{"formula": "WSr₂O₄", "sg": "I4/mmm, #139", "xc": "vdW-DF3-opt2", "unit cell volume (Z = 2) [Å³]": 197.6, "volume per atom [Å³]": 14.12}
{"formula": "MoCaO₃", "sg": "Pnma, #62", "xc": "PBEsol", "unit cell volume (20 atoms) [Å³]": 231.6}
{"formula": "SnPb₇Te₈", "sg": "Fm3̄m, #225", "xc": "HSE06", "volume of the unit cell (Z = 4) [Å³]": 2192}
{"formula": "tetragonal GaAgS₂", "xc": "r2SCAN", "unit cell volume [Å³]": 347.4, "number of atoms in the cell": 16}